Calculations on Mn3RuH (P4/mmm) with r2SCAN meta-GGA yield a bulk elastic modulus of 125 GPa.

With r2SCAN meta-GGA, we obtain for the Y-Ru-In compound Y₄Ru₂In₅ (P2/m) a bulk elastic modulus of 62 GPa.

Calculations on the yttrium manganese aluminum sulfide Y₃MnAlS₇ (P6₃) with r²SCAN+rVV10 (remark: not the ground state) yield a largest local spin magnetic moment μ_spin of 4.354 μB.

With r2SCAN meta-GGA, we obtain for the potassium lithium indium fluoride K₂LiInF₆ (Fm3̄m) a highest AO figure of merit for longitudinal acoustic waves of 0.80 10⁻¹⁵ s³/kg, a highest value of the Brillouin figure n⁷p²/(ρv) of 26.5 10⁻⁹ m² s/kg, a pressure coefficient of the mean refractive index of 4.80 10⁻³ per GPa and a highest photoelastic stress coefficient of 1.89 per TPa.

Calculations on Y₄PTeSe₂ (P2/m) with r²SCAN+rVV10 yield a bulk elastic modulus of 80 GPa.

Calculations on BaPdGe3 (I4mm) (at 2 GPa) with MACE-MPA-0 (machine-learned potential) (remark: without LO-TO splitting) yield a maximum zone-center phonon frequency (no LO-TO splitting) of 193 cm⁻¹.

As measured, Sc2O3 (phase not stated) has a static permittivity of 14 (single crystal, 298 K, 50 Hz to 50 kHz). Calculations on B-type Sc₂O₃ (C2/m) with r2SCAN meta-GGA yield a static relative permittivity of 23.3.

With r2SCAN meta-GGA, we obtain for the potassium lead uranium oxide K₂PbUO₆ (Fm3̄m) an average K Bader charge of 0.86 e, an average Pb Bader charge of 2.17 e, an average U Bader charge of 2.99 e and an average O Bader charge of -1.15 e.

With r2SCAN meta-GGA, we obtain for the barium gold germanide BaAu₄Ge₂ (C2/m) a closest Au–Ge contact distance of 2.59 Å and a closest Ba–Au contact distance of 3.29 Å.

Calculations on the cobalt nickel silicide CoNi₈Si₂ (Immm) (double counting: fixed, bands: pbesol, kelvin: 600) with PBEsol+DMFT at 600 K with a fixed double counting yield a DMFT magnetic-ion character of the band-edge states (lesser of the two edge values, 0 if there is no gap or a broad band defines it) of 0.00 %.

With r²SCAN+rVV10, we obtain for a (100) slab of thorium titanium oxide ThTiO₄ (I4₁/amd) a surface ionization potential (IP) of 7.05 eV.

Calculations on double perovskite Cs₂NaSmCl₆ (6 GPa) with DFT (PBEsol) yield a mean atomic volume of 25.9 Å3/atom.

Calculations on C at the N position in strontium zinc nitride Sr₂ZnN₂ (I4/mmm) (growth conditions most conducive to defect formation) with r²SCAN with HSE06 band edges (remark: further charges may be stable) yield a defect formation energy at mid-gap of 2.77 eV.

With r²SCAN+rVV10 shifted to the HSE06 gap, we obtain for CsOsH₂Br₈ (P1̄) a computed absorption threshold measured from the band-gap energy of 0.05 eV, a direct absorption onset at α = 10 μm⁻¹ of 1.81 eV, an optical absorption coefficient for vertical transitions at a wavelength of 589 nm of 21 per μm and a photovoltaic efficiency limit of a 0.5 μm film from direct optical transitions of 28.4 %.

With r²SCAN with HSE06's shift, we obtain for gallium tin silicon oxide glass (Sn/(Ga+Sn+Si) = 0.12, Si/(Ga+Sn+Si) = 0.08) (remark: a learned potential made the glass) a refractive index (633 nm) of 1.878.

Calculations on a neutral C interstitial in Mo-Ru-Al compound Mo₅RuAl₂ (P4̄m2) (32-atom supercell) with r2SCAN meta-GGA yield an electronic DOS in a window of about ±0.4 eV centered on the Fermi energy of 0.557 states/eV per atom.

With DFT (PBEsol), we obtain for the zirconium cobalt nickel germanide Zr₂CoNiGe₂ (P2₁/c) (2/2 superlattice) a bulk elastic modulus of 171 GPa.

Calculations on Rb at the K position in KICl₂ (P6₃/mmc) (1-in-8 replacement) with r2SCAN meta-GGA yield a computed largest E_g near the Fermi energy of 2.360 eV and a computed electronic gap between occupied and empty levels of 2.360 eV.

With r2SCAN meta-GGA, we obtain for ordered Cs₀.₇₅Rb₀.₂₅SnBi (Cm) (uniaxial strain ε = -1.5% along [001]) a strain energy of 0.922 meV per atom and a uniaxial stress (tension positive) of -0.429 GPa.

Calculations on S at the O position (next to 1 Co) in strontium titanium cobalt oxide Sr₄TiCoO₈ (Cmmm) (1-in-16 replacement) with DFT (PBEsol) yield a substitutional energy of 2.36 eV.

Calculations on Si at the vanadium position in scandium vanadium oxide ScVO₄ (Cmcm) with r²SCAN with HSE06 band edges (remark: further charges may be stable) yield a spectral width of the emission at T = 300 K (e⁻ capture, initial q = 0) of 0.78 eV.

Calculations on C8H16BrCoN4O5 (P21/m) with r²SCAN+rVV10 yield a 2p orbital population per N atom (occupied states) of 3.1, a DOS-weighted average of E − E_VBM over occupied N 2p states of -6.30 eV, a 1s orbital population per H atom (occupied states) of 0.6, a DOS-weighted average of E − E_VBM over occupied H 1s states of -5.96 eV, a 3d orbital population per Co atom (occupied states) of 7.4 and a DOS-weighted average of E − E_VBM over occupied Co 3d states of -2.03 eV.

With r²SCAN+rVV10 and r²SCAN, we obtain for Sr₄OBr₆ (P6₃mc) a square of the largest thickness-shear coupling factor k of 0.6 %, a thin-film piezo coefficient e31f (max.) of 0.11 C/m2 and a maximum piezoelectric energy-harvesting figure of merit (FOM) of 0.19 GPa.

With Stillinger-Weber (force field), we obtain for Cd3Zn3S2Se4 (P3m1) an elastic stiffness c44 of 28.97 GPa, a ν_VRH of 0.279, a longitudinal acoustic velocity (polycrystalline average) of 4.554 km s⁻¹, a transverse elastic wave velocity in the polycrystal of 2.522 km s⁻¹ and a Debye temperature derived from elastic moduli of 289.4 K.